Calculated properties

Within r²SCAN, MgCo6As3P [No. 187] is found to have a bulk resistivity times mean free path along the axis where the product is largest of 102 ×10⁻¹⁶ Ω m². Within r²SCAN, Pt2O3 [No. 65] is found to have a formation enthalpy of -0.47 eV atom⁻¹. The N_C defect (site 2 of 2) in RbKPdC2 [No. 156] (1 out of 12) was studied in r²SCAN, where its lattice parameter a equals 5.282 angstrom, its lattice constant c equals 5.240 angstrom, its mean shortest interatomic distance from the doping site equals 1.202 angstrom and its change in cell volume per atom equals 0.373 %. Within r²SCAN, La4Os6O19 [No. 197] is found to have a principal EFG component V_zz at the La site of 8.39 ×10²¹ V/m², a La quadrupolar asymmetry parameter η_Q of 0.14, a La quadrupolar coupling magnitude of 41.8 MHz and a frequency of the uppermost La NQR line of 8.94 MHz. Within HSE06+SOC, n-type conduction in In2S3 [No. 36] is found to have a thermopower at 600 K for a doping level of 1e+18 cm⁻³ of -370 μV/K, a thermopower at 600 K for a doping level of 1e+19 cm⁻³ of -183 μV/K and a thermopower at 600 K for a doping level of 1e+20 cm⁻³ of -55 μV/K. Cu3BiTe4 [No. 139] was studied in HSE, where its calculated electronic band gap equals 0.00 eV. Within r2SCAN+U, CaSc2VO6 [P1] (at 300 K) is found to have a median mean free path (MFP) of heat-conducting phonons of 41 nm, a median group velocity of heat-carrying phonons of 4.2 km/s and a median phonon scattering time for heat-carrying modes of 9.1 ps. YGe3 [No. 63] (biaxially strained by +1% in the (100) plane) was studied in HSE, where its calculated electronic band gap equals 0.00 eV. Within r2SCAN+rVV10 with HSE06 band edges, tetragonal Cu2CdSnTe4(001) on top of orthorhombic Rh2S3(100) is found to have a hole barrier from Cu2CdSnTe4 into Rh2S3 of 0.07 eV and an electron barrier from Rh2S3 into Cu2CdSnTe4 of -0.57 eV. Within GGA-PBEsol, Gd3ScO [No. 221] (biaxially strained by -2.4% in the (001) plane) (remark: not the ground state) is found to have a density of 8.071 g/cm^3, an average nearest-neighbor distance of 2.573 angstrom, a shortest center-to-vertex distance in the Gd coordination polyhedron of 2.356 angstrom, a longest Gd bond length in the first coordination shell of 2.469 angstrom and a strain perpendicular to the (001) plane of 2.312 %. Ba4Sr5 [No. 139] was studied in r²SCAN, where its orbital-resolved DOS at E_F for Ba 5d (eV⁻¹ per Ba atom) equals 1.04 and its orbital-resolved DOS at E_F for Sr 4d (eV⁻¹ per Sr atom) equals 0.76. melt-quenched amorphous (Bi2O3)0.447(ZrO2)0.374(Ta2O5)0.179 was studied in r2SCAN+rVV10 (remark: a learned potential made the glass), where its mean Born effective charge (BEC) on bismuth atoms equals 4.18 e, its mean Born effective charge (BEC) on oxygen atoms equals -2.61 e, its mean Born effective charge (BEC) on tantalum atoms equals 5.94 e and its mean Born effective charge (BEC) on zirconium atoms equals 5.22 e. Na2U2SnSe6 [No. 12] was studied in r2SCAN+rVV10, where its U atomic magnetic moment μ(U) equals 2.05 μ_B. P-type conduction in HgAu2F8 [No. 124] was studied in r2SCAN+SOC, where its thermopower at room temperature for a doping level of 1e+18 cm⁻³ equals 715 μV/K, its thermopower at room temperature for a doping level of 1e+19 cm⁻³ equals 517 μV/K, its thermopower at room temperature for a doping level of 1e+20 cm⁻³ equals 322 μV/K and its thermopower at room temperature for a doping level of 1e+21 cm⁻³ equals 153 μV/K. I41md NbAs(001) on P63/mmc CrSb(10-10) was studied in r2SCAN+rVV10, where its shortest film–substrate distance equals 2.78 angstrom. MgIn2Se4 [No. 111] was studied in r2SCAN+rVV10, where its V/N equals 28.1 Å^3/atom. Within r2SCAN+U, the (101) surface of RbBaMnO4 [Pnma] (ending in 2 O over Rb) is found to have a calculated E_g,surf of 1.20 eV. Within HSE, CaCe2S2F4 [No. 139] is found to have a calculated minimum direct band gap of 2.19 eV. The Bi 4f core level of SrBi2O6 [P-31m] (reference: bismuth, in space group 166) was studied in r²SCAN, where its binding energy E_B (E_VBM = 0) equals 156.43 eV, its XPS chemical shift equals -0.57 eV, its initial-state contribution to the binding energy shift equals -1.89 eV and its core-hole screening contribution to the binding energy shift equals 1.32 eV. Within r²SCAN, Al2Ga2S5Se [No. 5] is found to have an average Al-site bond length (6 nearest neighbors) of 2.440 angstrom. Sr3Au4In7 [C2/m] was studied in r²SCAN, where its bulk modulus B_0 equals 60 GPa. Within r²SCAN, Ti4CrMn5 [No. 123] is found to have an absorptive part of the interband relative permittivity at 3 eV of 17 and an absorptive part of the interband relative permittivity at 5 eV of 10. Within r2SCAN+rVV10, AgInBi2 [No. 123] is found to have a principal EFG component V_zz at the Bi site of -8.69 ×10²¹ V/m², a Bi quadrupolar asymmetry parameter η_Q of 0.00, a Bi quadrupolar coupling magnitude of 88.7 MHz and a frequency of the uppermost Bi NQR line of 14.8 MHz. The (110) surface of TiNbSi4 [C2/m] (10.2 Å film) was studied in HSE, where its calculated electronic band gap equals 0.00 eV. Within AM05, δ-AuSn [P63/mmc] (+2% biaxial strain in the (0001) plane) is found to have a density of states within about 0.2 eV of the Fermi energy of 0.339 states/eV per atom, a Fermi-surface average of v_F of 11.51 10⁵ m/s, a strain energy per atom of 8.810 meV per atom and an average in-plane stress (tensile positive) of 2.920 GPa. Within r2SCAN+U, CsMn2V2O7Cl [Pma2] is found to have a spacing between the uppermost valence band and the next one of like spin of 0.00 eV. GdSbO4 [P21/c] was studied in r²SCAN, where its ΔE_hull equals 0.0 meV per atom, its cohesive energy E_c equals 5.56 eV atom⁻¹, its density equals 7.41 g/cm^3 and its E_form (SOC) equals -2.566 eV atom⁻¹. LaPt3As [No. 129] was studied in r²SCAN, where its bulk resistivity times mean free path along the axis where the product is largest equals 22.0 ×10⁻¹⁶ Ω m². The Zn_Ni defect (site 1 of 2) in Pt5Ni3 [No. 123] (x_Zn = 16.7%) was studied in MN15-L (remark: doubtful), where its total magnetic moment per cell equals 7.919 μ_B. Within r²SCAN, MoCr2Ge [No. 40] (at 9 GPa) is found to have a density of states within about 0.2 eV of the Fermi energy of 0.637 states/eV per atom. Rb2SCl4Br2 [No. 139] was studied in PET-OMat-S (machine-learned potential) (remark: without LO-TO splitting), where its maximum zone-center phonon frequency (no LO-TO splitting) equals 323 cm-1. Within r²SCAN, Co2AlSi2 [P-3m1] (+3% biaxial strain in the (0001) plane) is found to have a softest optical mode frequency at q = 0 (negative if unstable) of 195.0 cm-1.